At the r²SCAN+rVV10 level, BaNiO3(10-10) covered by ZnF2(101) shows a work per unit area to separate the interface into two free surfaces of 0.733 J/m^2, a smallest cross-interface atomic separation of 2.08 Å and an interface dipole of 2.29 eV.
At the r²SCAN+rVV10 level, W2B(001) covered by LiPb(10-11) shows a work per unit area to separate the interface into two free surfaces of 2.59 J/m^2, a smallest cross-interface atomic separation of 2.89 Å and a Φ(LiPb) − Φ(W2B) of -1.07 eV.
According to r²SCAN+rVV10, MnIr(110) covered by LiPb(11-20) has a work per unit area to separate the interface into two free surfaces of 2.58 J/m^2, a smallest cross-interface atomic separation of 2.67 Å and a Φ(LiPb) − Φ(MnIr) of -1.03 eV.
According to r²SCAN+rVV10, AlN(10-10) covered by A15 W(100) (remark: this method failed a lab check: work of separation) has a work per unit area to separate the interface into two free surfaces of 3.14 J/m^2.
According to r²SCAN+rVV10, R-3m CaCN2(01-12) on Fd-3m Si(100) has a work per unit area to separate the interface into two free surfaces of 0.825 J/m^2, a smallest cross-interface atomic separation of 1.94 Å and an interface dipole of -2.42 eV.
At the r²SCAN+rVV10 level, SnS2(0001) covered by hexagonal ZnS(10-10) [4H polytype] shows a work per unit area to separate the interface into two free surfaces of 0.294 J/m^2, a smallest cross-interface atomic separation of 2.53 Å and an interface dipole of 0.529 eV.
According to r²SCAN+rVV10, Hf2N2S(01-11) covered by BaPdS2(010) has a work per unit area to separate the interface into two free surfaces of 0.593 J/m^2, a smallest cross-interface atomic separation of 2.61 Å and an interface dipole of -1.15 eV.
At the r²SCAN+rVV10 level, TaSi2(10−11) covered by Sb(0001) shows a reversible work per unit area to separate the interface into two free surfaces of 1.09 J/m^2, a θ_c of 0 degrees and an interfacial separation of 1.85 Å.
According to r²SCAN+rVV10, WS2(0001) covered by MgCl2(0001), fit 2 has a work per unit area to separate the interface into two free surfaces of 0.225 J/m^2, a smallest cross-interface atomic separation of 3.42 Å and an interface dipole of -0.0439 eV.
According to r²SCAN+rVV10, GaAs(110) covered by NdScO3(100) has a work per unit area to separate the interface into two free surfaces of 1.40 J/m^2, a smallest cross-interface atomic separation of 1.91 Å and an interface dipole of -1.14 eV.
According to r²SCAN+rVV10, Au(111) covered by Yb(111) has a work per unit area to separate the interface into two free surfaces of 3.00 J/m^2, a smallest cross-interface atomic separation of 2.74 Å and a Φ(Yb) − Φ(Au) of -2.48 eV.
At the r²SCAN+rVV10 level, YOF(0001) covered by FePt(001) (remark: this method failed a lab check: work of separation) shows a work per unit area to separate the interface into two free surfaces of 0.64 J/m^2.
According to r²SCAN+rVV10, rhombohedral LaAlO3(11-20) covered by YCrO3(100) has a work per unit area to separate the interface into two free surfaces of 3.70 J/m^2, a smallest cross-interface atomic separation of 1.93 Å and an interface dipole of -0.0571 eV.
According to r²SCAN+rVV10, P-3m1 HfS2(0001) on P63/m Sr3GaN3(0001) has a work per unit area to separate the interface into two free surfaces of 0.49 J/m^2, a smallest cross-interface atomic separation of 3.09 Å and an interface dipole of 1.54 eV.
According to r²SCAN+rVV10, RbCl(100) covered by GdVO4(110), fit 2 has a work per unit area to separate the interface into two free surfaces of 0.406 J/m^2, a smallest cross-interface atomic separation of 2.59 Å and an interface dipole of 1.81 eV.
At the r²SCAN+rVV10 level, R-3m GeSb2Te4(0001) on I4/mmm Sr4As2O(101) shows a work per unit area to separate the interface into two free surfaces of 0.61 J/m^2, a smallest cross-interface atomic separation of 2.65 Å and an interface dipole of 1.70 eV.
At the r²SCAN+rVV10 level, InP(110) covered by RuO2(101) (remark: this method failed a lab check: work of separation) shows a work per unit area to separate the interface into two free surfaces of 1.16 J/m^2.
At the r²SCAN+rVV10 level, Cu2CdSiTe4(001) covered by InGaAs2(100) [zincblende (110)] shows a work per unit area to separate the interface into two free surfaces of 0.49 J/m^2, a smallest cross-interface atomic separation of 2.33 Å and an interface dipole of -0.04 eV.
At the r²SCAN+rVV10 level, NdGa2(0001) covered by WN(0001) shows a work per unit area to separate the interface into two free surfaces of 4.85 J/m^2, a smallest cross-interface atomic separation of 2.26 Å and a Φ(WN) − Φ(NdGa2) of 3.59 eV.
According to r²SCAN+rVV10, Pm-3m ThTe(111) on P-6m2 InSe(0001) (remark: this method failed a lab check: work of separation) has a work per unit area to separate the interface into two free surfaces of 2.25 J/m^2.
According to r²SCAN+rVV10, Mg3P2(110) covered by Ag(100) (remark: this method failed a lab check: work of separation) has a work per unit area to separate the interface into two free surfaces of 1.21 J/m^2.
At the r²SCAN+rVV10 level, BaAu2P4(011) covered by hexagonal BN(0001) shows a work per unit area to separate the interface into two free surfaces of 0.308 J/m^2, a smallest cross-interface atomic separation of 3.23 Å and an interface dipole of -0.528 eV.
At the r²SCAN+rVV10 level, Bi2Se3(0001) covered by BaMoO3(111) (remark: this method failed a lab check: work of separation) shows a work per unit area to separate the interface into two free surfaces of 2.06 J/m^2.
At the r²SCAN+rVV10 level, MgAl2C2(0001) covered by PtTe2(0001) (remark: this method failed a lab check: work of separation) shows a work per unit area to separate the interface into two free surfaces of 0.54 J/m^2.
At the r²SCAN+rVV10 level, Pnma PdSi(011) on P212121 BaGeO3(001) (remark: this method failed a lab check: work of separation) shows a work per unit area to separate the interface into two free surfaces of 1.24 J/m^2.
At the r²SCAN+rVV10 level, P-6m2 MoP(0001) on I4mm BaSrTi2O6(100) [perovskite (110)] (remark: this method failed a lab check: work of separation) shows a work per unit area to separate the interface into two free surfaces of 1.91 J/m^2.
At the r²SCAN+rVV10 level, CaO(100) covered by AlN(10-10) shows a work per unit area to separate the interface into two free surfaces of 1.27 J/m^2, a smallest cross-interface atomic separation of 1.91 Å and an interface dipole of 2.54 eV.
According to r²SCAN+rVV10, AgTaF6(102) covered by Ca2SiO4(100) has a work per unit area to separate the interface into two free surfaces of 1.14 J/m^2, a smallest cross-interface atomic separation of 2.26 Å and an interface dipole of -3.40 eV.
At the r²SCAN+rVV10 level, Nb(110) covered by Cu3Al(100) shows a work per unit area to separate the interface into two free surfaces of 3.96 J/m^2, a smallest cross-interface atomic separation of 2.71 Å and a Φ(Cu3Al) − Φ(Nb) of 0.244 eV.
At the r²SCAN+rVV10 level, CuInS2(110) covered by ZnSnP2(110) shows a reversible work per unit area to separate the interface into two free surfaces of 1.64 J/m^2, a min. cross-interface atomic distance of 2.23 Å and an interface dipole of -0.04 eV.
At the r²SCAN+rVV10 level, InSb(110) covered by CoSi2(110) (remark: this method failed a lab check: work of separation) shows a work per unit area to separate the interface into two free surfaces of 1.48 J/m^2.
At the r²SCAN+rVV10 level, BP(110) covered by ScPt3(110) (remark: this method failed a lab check: work of separation) shows a work per unit area to separate the interface into two free surfaces of 3.36 J/m^2.